Simulation summary

Q: What does PBEsol give for La6Hf2Sc (Immm)?
A: The cell volume V (18 atoms) is 524.1 Å³.

Task: estimate the PBEsol result for Cs2RuCl6 (Fm-3m, cubic).
Answer: unit cell volume 1027 Å³ and number of atoms in the cell 36

Q: What does r2SCAN give for CaCoAgGe2 (F222, orthorhombic) (remark: doubtful)?
A: The unit cell volume is 371.3 Å³ and the number of formula units Z is 4.

Task: estimate the r2SCAN result for GdNb3Mo2H4 (P4/mmm, tetragonal).
Answer: unit cell volume 124.2 Å³ and number of atoms in the cell 10

Task: estimate the PBEsol result for LaCrH6 (R-3m) (remark: not the ground state).
Answer: unit cell volume (hexagonal axes) 215.6 Å³, number of atoms in the cell 24 and volume per atom 8.985 Å³

Task: estimate the PET-MAD-S 1.6 (machine-learned potential) result for GeSi2N4 (R3m, rhombohedral).
Answer: unit-cell volume (hexagonal axes, Z = 6) 367.2 Å³

Task: estimate the PBEsol result for In2GaAlSb4 (P3m1, trigonal).
Answer: cell volume (8 atoms) 254.1 Å³

Q: What does LDA give for ScNbMoGa (P4mm, tetragonal)?
A: The conventional cell volume (Z = 1) is 66.20 Å³ and the volume per atom is 16.55 Å³.

Q: What does PBEsol give for Ti (P6/mmm, hexagonal)?
A: The volume of the conventional unit cell is 49.42 Å³ and the number of atoms in the cell is 3.

Q: What does PBEsol give for BaInSb (P3m1, trigonal)?
A: The cell volume V (Z = 1) is 104.7 Å³.

Q: What does r2SCAN give for wurtzite-derived Mg2SbN3 (Cmc21)?
A: The volume of the unit cell (Z = 4) is 323.8 Å³.

Q: What does HSE06 give for WRu8 (I4/mmm, tetragonal)?
A: The unit-cell volume (18 atoms) is 244.0 Å³.

Q: What does PET-OMAD-S (machine-learned potential) give for cubic perovskite CaHfO3 (Pm-3m, cubic)?
A: The conventional cell volume is 67.10 Å³ and the number of atoms in the cell is 5.

Q: What does r2SCAN give for Co3PtAl4 (R3, rhombohedral)?
A: The cell volume (hexagonal axes, Z = 3) is 305.1 Å³.

Q: What does r2SCAN give for Th4CN3 (R-3m, rhombohedral)?
A: The cell volume (hexagonal axes) is 428.2 Å³ and the number of formula units Z is 3.

Task: estimate the PBEsol result for Fe7Co (P-6m2, hexagonal).
Answer: unit cell volume (Z = 1) 78.47 Å³

Task: estimate the HSE06+D3 result for C4H10F4SnS2 (P21/c).
Answer: cell volume 906.3 Å³ and number of atoms in the cell 84

Q: What does r2SCAN+rVV10 give for CO2 (Cmce, orthorhombic)?
A: The unit cell volume is 161.8 Å³, the number of atoms in the cell is 12 and the volume per atom is 13.48 Å³.

Q: What does HSE06 give for Hf2TaO5N (P21/c)?
A: The unit-cell volume (Z = 4) is 403.6 Å³.

Q: What does r2SCAN give for LaNi4In (Cmmm)?
A: The cell volume V is 190.1 Å³, the number of atoms in the cell is 12 and the volume per atom is 15.84 Å³.

Q: What does PBEsol give for MgLa2SiO6 (R-3, rhombohedral)?
A: The cell volume V (hexagonal axes) is 328.2 Å³, the number of atoms in the cell is 30 and the volume per atom is 10.94 Å³.

Q: What does MACE-MPA-0 (machine-learned potential) give for CdRhNiPb (F-43m)?
A: The volume of the unit cell is 275.7 Å³, the number of formula units Z is 4 and the volume per atom is 17.23 Å³.

Q: What does r2SCAN give for ordered Hf0.5Ti0.5Ge2 (Amm2, orthorhombic)?
A: The volume of the unit cell (12 atoms) is 203.5 Å³.

Q: What does r2SCAN give for TaNi7 (C2/m)?
A: The volume of the unit cell (16 atoms) is 180.7 Å³.

Task: estimate the HSE06 result for MgBeSi2P4 (I-4, tetragonal).
Answer: unit cell volume 298.9 Å³, number of formula units Z 2 and volume per atom 18.68 Å³

Q: What does HSE03 give for Fe2AgGa3 (P4/mmm, tetragonal) (remark: doubtful: it relaxed to a cell whose proportions differ from the given one's by over 8%)?
A: The cell volume V is 90.25 Å³, the number of atoms in the cell is 6 and the volume per atom is 15.04 Å³.

Q: What does r2SCAN+rVV10 give for Sr3Ge2O7 (P2_1/m, monoclinic)?
A: The unit cell volume (24 atoms) is 374.2 Å³.

Q: What does r2SCAN+rVV10 give for patrónite (VS4)?
A: The volume of the conventional unit cell (Z = 8) is 840.8 Å³.

Task: estimate the r2SCAN result for MnFeAuC (P2/m, monoclinic).
Answer: cell volume V (Z = 2) 94.78 Å³

Q: What does MACE-MPA-0 (machine-learned potential) give for Al5NPAs3 (Imm2)?
A: The unit cell volume (20 atoms) is 392.9 Å³.

Q: What does r2SCAN give for MgZrBi (P4/nmm, tetragonal)?
A: The conventional cell volume (Z = 2) is 146.6 Å³.

Task: estimate the r2SCAN result for NaGdO2 (I41/amd).
Answer: volume of the unit cell 226.6 Å³ and number of formula units Z 4